[PET-OMat-S (machine-learned potential)] InGaP2 (P3m1): volume of the conventional unit cell = 94.59 Å³, number of formula units Z = 1, volume per atom = 23.65 Å³
[PET-OMat-S (machine-learned potential)] GaAl5N5As (Cm): unit cell volume (Z = 2) = 299.2 Å³, volume per atom = 12.47 Å³
[LDA] rock-salt EuTe (Fm-3m): volume of the unit cell (Z = 4) = 250.2 Å³
[r²SCAN] ReNi2 (Cmcm): volume of the conventional unit cell = 141.1 Å³, number of atoms in the cell = 12
[MACE-MPA-0 (machine-learned potential)] LaAg2Zn2 (I4/mmm): unit cell volume (Z = 2) = 212.8 Å³
[r²SCAN] K3Li2F6 (Fmmm): volume of the unit cell = 630.1 Å³, number of formula units Z = 4, volume per atom = 14.32 Å³
[r2SCAN+rVV10] MgCdZn2Te4 (I-4): unit cell volume = 494.7 Å³, number of atoms in the cell = 16, volume per atom = 30.92 Å³
[HSE06+D3(BJ)] C5H10N2O6 (P21): volume of the unit cell (Z = 2) = 416.5 Å³